{"compound": "Li4Ni3Cu2Ge3", "space_group": "P3m1", "method": "r2SCAN", "density [g/cm³]": 6.44, "energy above competing phases [meV/atom]": 56, "cohesive energy [eV/atom]": 3.58, "states at Fermi level [per eV per atom]": 0.38}
{"compound": "Cu3SnS5", "space_group": "#160", "method": "PBEsol", "density [g/cm³]": 4.72, "states at Fermi level [per eV per atom]": 0.32}
{"compound": "PbSn2As3", "space_group": "#12", "method": "r2SCAN+rVV10", "density [g/cm³]": 6.49, "cohesive energy [eV/atom]": 3.24, "states at Fermi level [per eV per atom]": 0.021}
{"compound": "MoSi2N4", "space_group": "P63/mmc", "method": "r2SCAN", "density [g/cm³]": 4.73, "energy above competing phases [meV/atom]": -58, "cohesive energy [eV/atom]": 5.97}